First-principles data

Calculations on BaNiSi in Pnma with r2SCAN meta-GGA yield a unit cell volume (Z = 4) of 295.8 Å³.
With rev-vdW-DF2, we obtain for diplatinum silicide in No. 139 a unit cell volume of 93.78 Å³ and a number of formula units Z of 2.
With rev-vdW-DF2, we obtain for W3VS5Se3 in P3m1 a unit cell volume (12 atoms) of 225.0 Å³.
Calculations on CdZnO2 in Cm with DFT (PBE) yield a unit cell volume of 229.9 Å³ and a number of atoms in the cell of 16.
Calculations on NaVSi2O6 in C2/c with optB86b-vdW yield a unit cell volume (40 atoms) of 428.8 Å³.
With vdW-DF-cx, we obtain for Mg4SeTe3 in P3m1 a unit cell volume of 257.4 Å³, a number of formula units Z of 1 and a volume per atom of 32.17 Å³.
Calculations on Pt3Cu4 in R3m with DFT (PBEsol) yield a unit cell volume (hexagonal axes, 21 atoms) of 276.9 Å³ and a volume per atom of 13.18 Å³.
Calculations on Zr4Nb5 in No. 164 with r2SCAN+SOC yield a unit cell volume (Z = 1) of 180.9 Å³.
Calculations on SrHfTeO6 in No. 149 with HSE06 hybrid DFT yield a unit cell volume (9 atoms) of 132.5 Å³.
With HSE06 hybrid DFT, we obtain for SrNiSO6 in No. 149 a unit cell volume of 101.9 Å³ and a number of formula units Z of 1.
Calculations on layered perovskite Rb2MgF4 with r2SCAN meta-GGA yield a unit cell volume (14 atoms) of 226.4 Å³.
Calculations on Hg6TeS5 in No. 157 with Stillinger-Weber (force field) yield a unit cell volume (Z = 1) of 316.3 Å³.